When V_Al in Sr3AlP3 in Cmce is calculated with r²SCAN+rVV10 with HSE06 band edges (remark: further charges may be stable), the transition level ε(+3/+1) measured from the VBM is 0.62 eV, the transition level ε(+3/+1) measured down from the CBM is 1.18 eV, the transition level ε(+1/-2) measured from the VBM is 0.73 eV, the transition level ε(+1/-2) measured down from the CBM is 1.06 eV, the transition level ε(-2/-3) measured from the VBM is 0.92 eV and the transition level ε(-2/-3) measured down from the CBM is 0.88 eV.

When a vanadium dopant on a magnesium site in La3MgAlS7 in P63 is calculated with HSE06 hybrid DFT, the transition level ε(+2/+1) measured from the VBM is 0.15 eV, the transition level ε(+2/+1) measured down from the CBM is 3.22 eV, the transition level ε(+1/0) measured from the VBM is 1.27 eV and the transition level ε(+1/0) measured down from the CBM is 2.10 eV.

When Sn_In in AgIn3P2Se2 in P-4m2 (Wyckoff position 1d (0, 0, 0.5)) is calculated with DD-RSH-CAM, the transition level ε(+1/0) measured from the VBM is 1.14 eV and the transition level ε(+1/0) measured down from the CBM is 0.01 eV.

When Ni on C's site in 4H-SiC in P63mc (site 2a at 0 0 0.19) is calculated with DD-RSH-CAM, the transition level ε(+2/+1) measured from the VBM is 1.69 eV, the transition level ε(+2/+1) measured down from the CBM is 1.67 eV, the transition level ε(0/-1) measured from the VBM is 2.91 eV and the transition level ε(0/-1) measured down from the CBM is 0.45 eV.

When Nb on Zr's site in Cu4Zr7S16 in R3m (site 9b at 0.16 0.84 0.39) is calculated with HSE06 hybrid DFT, the transition level ε(+1/0) measured from the VBM is 0.77 eV and the transition level ε(+1/0) measured down from the CBM is 0.32 eV.

When F_O–V_Hf in HfO2 in Pca21 is calculated with r2SCAN meta-GGA (remark: F_O–v_Hf(-5) may not be converged; F_O–v_Hf can rearrange into a lower defect), the transition level ε(-3/-5) measured from the VBM is 5.24 eV.

When Ca on Y's site in Y(BH4)3 in Fm-3c is calculated with r²SCAN with HSE06 band edges, the transition level ε(+1/-1) measured from the VBM is 2.78 eV and the transition level ε(+1/-1) measured down from the CBM is 3.11 eV.

When Si vacancy in BeAl2SiN4 in I-42m is calculated with HSE06 hybrid DFT, the transition level ε(+4/+3) measured from the VBM is 0.88 eV, the transition level ε(+4/+3) measured down from the CBM is 3.80 eV, the transition level ε(+3/+2) measured from the VBM is 1.17 eV, the transition level ε(+3/+2) measured down from the CBM is 3.52 eV, the transition level ε(+2/+1) measured from the VBM is 2.07 eV and the transition level ε(+2/+1) measured down from the CBM is 2.62 eV.

When Sr on Zr's site next to a vacancy of O in monoclinic ZrO2 in P21/c is calculated with r2SCAN meta-GGA (remark: the host may rearrange around Sr_Zr–v_O(+2)), the transition level ε(+2/0) measured from the VBM is 0.11 eV.

When B_C in ScAlCO in P63mc is calculated with HSE06 hybrid DFT, the transition level ε(+1/0) measured from the VBM is 0.26 eV, the transition level ε(+1/0) measured down from the CBM is 1.92 eV, the transition level ε(0/-1) measured from the VBM is 0.80 eV and the transition level ε(0/-1) measured down from the CBM is 1.37 eV.

We ran r²SCAN with HSE06 band edges on N on F's site in Ca2NF in Fd-3m (remark: further charges may be stable) and found that its transition level ε(-1/-2) measured from the VBM is 1.35 eV and its transition level ε(-1/-2) measured down from the CBM is 1.65 eV.

When H_i in Ca2(Se2O5)(SeO3) in P-1 is calculated with HSE06 hybrid DFT, the transition level ε(+1/-1) measured from the VBM is 3.18 eV and the transition level ε(+1/-1) measured down from the CBM is 1.74 eV.